Calculations on Rh3CuGa2 (P-3m1) with DFT-r2SCAN (remark: metallic, and in good metals electrons carry most of the heat) yield a bulk over shear modulus of 2.46, a longitudinal sound speed of 5.55 km/s, a transverse sound speed of 2.85 km/s, a mean sound speed of 3.19 km/s, a Debye temperature of 402 K and a minimum lattice thermal conductivity of 1.1 W/(m K). Calculations on Ca2Ga5Al3 (P-4m2) with DFT-r2SCAN yield a calculated band gap of 0.0 eV.